First-principles data

[r2SCAN meta-GGA] Ca7Sn3O2 [Cmmm, no. 65]: electronic DOS at the Fermi energy = 0.34 per eV per atom
[r2SCAN meta-GGA] Cs3Na2LaF9 [P-3m1, no. 164]: electronic DOS at the Fermi energy = 0.47 per eV per atom
[r2SCAN meta-GGA] ThPd5Cu2 [I4/mmm, no. 139]: electronic DOS at the Fermi energy = 0.22 per eV per atom
[r2SCAN meta-GGA] Sc2CSe [R-3m, no. 166]: electronic DOS at the Fermi energy = 0.050 per eV per atom
[r2SCAN meta-GGA] HfNb6Mo2 [C2/m, no. 12]: electronic DOS at the Fermi energy = 1.07 per eV per atom
[r2SCAN meta-GGA] Ag2PO4 [P21/m]: electronic DOS at the Fermi energy = 0.25 per eV per atom
[r²SCAN+rVV10] ordered SnTe0.5Se0.25S0.25 [P2/m, no. 10]: electronic DOS at the Fermi energy = 0.004 per eV per atom
[r2SCAN meta-GGA] La3Rh4Si2 [C2/m, no. 12]: electronic DOS at the Fermi energy = 0.48 per eV per atom
[r2SCAN meta-GGA] InAl2SnS6 [C2/c, no. 15]: electronic DOS at the Fermi energy = 0.20 per eV per atom
[r2SCAN meta-GGA] RuRhPd [P4/nmm, no. 129]: electronic DOS at the Fermi energy = 1.15 per eV per atom
[r2SCAN meta-GGA] Sc2Mg8Ag [P4/mmm]: electronic DOS at the Fermi energy = 0.53 per eV per atom
[r2SCAN meta-GGA] Ca3Cu3Ag [C2/m, no. 12]: electronic DOS at the Fermi energy = 0.48 per eV per atom
[r2SCAN meta-GGA] WNiSi [Pnma, no. 62]: electronic DOS at the Fermi energy = 0.31 per eV per atom
[r2SCAN meta-GGA] VCoIrAl [F-43m]: electronic DOS at the Fermi energy = 0.25 per eV per atom
[r²SCAN+rVV10] Y8SiTe4Se3 [R-3m, no. 166]: electronic DOS at the Fermi energy = 0.39 per eV per atom
[r²SCAN+rVV10] La6GeP2S3 [C2/m, no. 12]: electronic DOS at the Fermi energy = 0.32 per eV per atom